First-principles data

amorphous cobalt-iron-yttrium-phosphorus (43 at.% Co, 23 at.% Fe, 23 at.% Y and 11 at.% P) | r2SCAN (remark: a learned potential made the glass) | mass density (ρ) 6.553 g/cm^3 | formation energy -0.234 eV/atom
BaAg₂GaS₄ (I222, #23) | r2SCAN | calculated density 4.97 g/cm^3
amorphous Ge5Te52Se43 | r2SCAN+rVV10 (remark: a learned potential made the glass) | mass density (ρ) 5.14 g/cm^3
amorphous Al38La31Hf24Zr7 oxide | r2SCAN+rVV10 (remark: a learned potential made the glass) | mass density (ρ) 6.13 g/cm^3
Ba₄AgHgSiSb (P4/mmm, #123) | r2SCAN+rVV10 | calculated density 6.09 g/cm^3 | energy relative to the most stable decomposition products 85 meV atom⁻¹ | atomization energy per atom 3.22 eV/atom | density of states at the Fermi energy 0.05 per eV per atom
RbBi(CO3)2 (P21) | rev-vdW-DF2 | calculated density 4.81 g/cm^3 | energy relative to the most stable decomposition products -15 meV atom⁻¹
non-crystalline Zr-Hf-Ba-O (cation ratio Zr:Hf:Ba = 74:20:6) | r2SCAN+rVV10 (remark: a learned potential made the glass) | mass density (ρ) 6.229 g/cm^3 | elastic modulus 132.166 GPa | average cation coordination number 6.529 | average distance between bonded atoms 2.179 Å | formation energy -3.662 eV/atom
InAlAs₂ (R3m, #160) | r2SCAN+rVV10 | calculated density 4.79 g/cm^3 | energy relative to the most stable decomposition products 25 meV atom⁻¹ | atomization energy per atom 3.59 eV/atom